We ran r²SCAN with HSE06 band edges on In_Mo in In6MoO12 (R-3) (at the chemical potential limit most favorable to the defect) and found that its formation energy with Fermi level in mid gap is 2.74 eV.
When BaTi2O5 (Pnma) is calculated with r²SCAN, the electron mass (along b) is 1.3 m_e, the electron mass (along c) is 2.2 m_e and the electron mass (along a) is 7.6 m_e.
When HfZrP2S2 (Imm2) (on the lattice of HfZrAs2S2) is calculated with GGA-PBEsol, the lowest optical phonon at the zone centre (negative if imaginary) is 100.2 cm⁻¹.
When Ba2WO5 (Pnma) is calculated with r²SCAN, the electron self-trapping energy is 0.44 eV and the depth of the self-trapped electron's level is 1.14 eV.
We ran HSE on PbMn2SnO6 (R3) and found that its sizes of the largest moments within atomic spheres (Mn) is 4.14 μB.
When YBiOS2 (P4/nmm) is calculated with r²SCAN+rVV10, the field gradient Vzz (Y) is 8.62 ×10²¹ V/m², the field gradient's asymmetry (Y) is 0.00, the field gradient Vzz (Bi) is -49.0 ×10²¹ V/m², the field gradient's asymmetry (Bi) is 0.00, the quadrupole coupling size (Bi) is 500 MHz and the highest NQR line (Bi) is 83.4 MHz.
We ran r²SCAN on BaZn2(PO4)2 (P21/c) (at 300 kelvin) and found that its frequency below which heat is carried (50%) is 33 cm-1 and its frequency below which heat is carried (90%) is 91 cm-1.
We ran r²SCAN on Ag3Au7Al2 (P-1) and found that its volume is 18.2 Å³/atom.
When a hexagonal WC(10-11)/tetragonal MgSiAs2(110) stack is calculated with r²SCAN+rVV10 (remark: this method failed a lab check: work of separation), the work of separation is 2.63 J/m².
We ran r²SCAN on PdPt5Cu4 (P4/mmm) and found that its nearest neighbours (Pt–Cu) is 2.64 Å and its nearest neighbours (Pd–Pd) is 2.74 Å.
We ran r²SCAN on BePtBr6 (P-1) and found that its formation energy is -0.63 eV/atom.
We ran r²SCAN+rVV10 shifted to the HSE06 gap on C4H6S3 (P21/c) and found that its refractive index at long wavelengths is 1.97, its electronic permittivity is 3.86, its refractive index at 589 nm is 2.06, its birefringence at long wavelengths is 0.155, its birefringence at 589 nm is 0.188 and its Abbe number is 12.
We ran r²SCAN on YRhTe (F-43m) and found that its elastic constant (C11) is 178 GPa, its elastic constant (C12) is 69.9 GPa and its elastic constant (C44) is 45.8 GPa.
When SmMnSbO (P4/nmm) is calculated with r²SCAN (remark: without LO-TO splitting), the highest zone-center phonon frequency is 451 cm-1.
When Au2In3Sn2 (I4mm) is calculated with SevenNet-0 (machine-learned potential), the formation energy is -0.08 eV/atom.
We ran r²SCAN+rVV10 on Nb2RhTe6 (C2/m) and found that its unscreened plasma energy of free electrons is 2.78 eV, its least unscreened plasma energy over polarisations is 1.62 eV, its lowest plasmon is 18.46 eV, its sunlight absorbed by an opaque piece is 54 %, its daylight through a 10 nm film is 37 % and its width of hyperbolic range is 0.00 eV.
When SrCaMg2Ni (P4/mmm) is calculated with r²SCAN, the interband ε2 (0.5 eV) is 51, the interband ε2 (0.75 eV) is 23, the interband ε2 (1 eV) is 17, the interband ε2 (1.25 eV) is 13, the interband ε2 (1.5 eV) is 13 and the interband ε2 (2 eV) is 13.
We ran r²SCAN on Lu2O2Te (Pnma) and found that its volume is 18.6 Å³/atom.
We ran r²SCAN+rVV10 on MgHgBr4 (R-3m) and found that its formation energy is -1.11 eV/atom.
When the (100) surface plane of SnF4 (I41/amd) (F-terminated, with SnF2 beneath, from the bulk band edges) is calculated with r²SCAN, the surface ionization energy is 11.69 eV.
When Y2Ag2In (P4/mbm) is calculated with r²SCAN, the bulk modulus is 73 GPa.
We ran r²SCAN on MnAu6Zn (P4/mbm) and found that its largest atomic moment is 4.35 μB, its magnetisation is 0.00 T, its size of the spin polarisation at Fermi level is 0.00 % and its lead of parallel spins over the best other order is -69 meV per magnetic atom.
When NbS3-HP (P21/m) is calculated with r²SCAN+rVV10, the bulk modulus is 47 GPa.
When n-type conduction in Na2O2 (P-62m) is calculated with r²SCAN+SOC, the Seebeck coefficient at 600 K (doping 1e+18 per cm³) is -567 μV/K, the Seebeck coefficient at 600 K (doping 1e+19 per cm³) is -370 μV/K, the Seebeck coefficient at 600 K (doping 1e+20 per cm³) is -184 μV/K and the Seebeck coefficient at 600 K (doping 1e+21 per cm³) is -63 μV/K.